compound	space group	method	result
C₂₀H₁₀ClN₅OS	P1̄	r2SCAN+rVV10	cell volume 834.5 Å³; number of formula units Z 2; volume per atom 10.98 Å³
BaCdPF	P4/nmm	HSE	volume of the conventional unit cell 180.7 Å³; number of formula units Z 2
Ag2MnSi	Fm-3m	GGA-PBEsol	unit cell volume 246.7 Å³; number of formula units Z 4; volume per atom 15.42 Å³
CaLuZn	I4mm	HSE	volume of the unit cell 166.3 Å³; number of formula units Z 2; volume per atom 27.72 Å³
ordered Mg₀.₈Hg₀.₂S	Cmc2₁	r²SCAN	volume of the unit cell 932.0 Å³; number of atoms in the cell 40
C14 Laves phase CaLi2	P63/mmc	PET-MAD-S 1.6 (machine-learned potential)	cell volume 341.9 Å³; number of formula units Z 4
Ga4AlSbAs4	R3m	HSE	volume of the unit cell (hexagonal axes) 723.4 Å³; number of formula units Z 3
Nb₂PbS	Imm2	SevenNet-0 (machine-learned potential)	unit cell volume (8 atoms) 154.9 Å³
VWN₃	Fddd	r²SCAN	unit cell volume (Z = 16) 828.0 Å³
TiRuRhIn	F-43m	PET-MAD-S 1.6 (machine-learned potential)	cell volume V (Z = 4) 245.6 Å³; volume per atom 15.35 Å³
Ta₂Nb₂W₅	Immm	HSE	unit cell volume 298.9 Å³; number of atoms in the cell 18
Pa3In	I4/mmm	r2SCAN+rVV10	cell volume V (Z = 2) 193.7 Å³; volume per atom 24.21 Å³
zincblende zinc selenide	F4̄3m	GGA-PBEsol	volume of the conventional unit cell (8 atoms) 179.2 Å³
Cu₂MgGeSe₄	I4̄	LDA	unit cell volume 346.0 Å³; number of formula units Z 2; volume per atom 21.63 Å³
Pd2Ni2GeSi3	Pm	GGA-PBEsol	conventional cell volume (8 atoms) 108.5 Å³; volume per atom 13.56 Å³
RuIrAgMo	P3m1	LDA	cell volume (Z = 1) 57.83 Å³
BaCaTi₂O₆	P4/mmm	rigid-ion Morse (force field)	unit cell volume (10 atoms) 121.1 Å³
alpha-Ti	P63/mmc	GGA-PBE	unit cell volume (2 atoms) 34.59 Å³
Sr2Fe2O5	Fmmm	r2SCAN+U	unit cell volume 985.7 Å³; number of atoms in the cell 72
LaCuSn	P6₃/mmc	r²SCAN	conventional cell volume (6 atoms) 151.1 Å³
ErNbO4	I-4m2	PET-OMat-S (machine-learned potential)	cell volume V 179.0 Å³; number of formula units Z 2
Hf₂MoPt	Fm3̄m	LAK	volume of the unit cell 294.0 Å³; number of formula units Z 4
Rh₂ZnGe	Fm3̄m	rSCAN	volume of the unit cell 216.2 Å³; number of atoms in the cell 16
Ta3SbS10	P4mm	SevenNet-l3i5 (machine-learned potential)	unit-cell volume (14 atoms) 558.0 Å³